First-principles data

Q: What does r2SCAN+rVV10 give for In₃W₄N₆ (P-6m2)?
A: The net moment is 0.00 μB per formula unit.

Q: What does r2SCAN+rVV10 give for SrZrSe₃ (Pnma)?
A: The magnetic moment is 0.00 μB/formula unit.

Q: What does r²SCAN give for K₂Na(BF₄)F₂ (I-4m2)?
A: The net magnetic moment is 0.00 μB per formula unit.

Task: estimate the r²SCAN result for CaAuO₂ (C2/m).
Answer: net magnetic moment 0.00 μB/formula unit